Formula & Symmetry & Theory & Result \\
\hline
SrPd₂As₂ & I4/mmm & MACE-MPA-0 (machine-learned potential) & volume of the conventional unit cell 203.4 Å³; number of formula units Z 2; volume per atom 20.34 Å³ \\
Ba₂BiNbO₆ & P4/mmm & PBE & volume of the conventional unit cell (Z = 1) 162.8 Å³ \\
Re2MoO9 & Cmmm & CHGNet 0.3.0 (machine-learned potential) & cell volume V 362.5 Å³; number of formula units Z 2 \\
AcAu3Si & I4mm & r²SCAN & unit-cell volume (Z = 2) 219.1 Å³ \\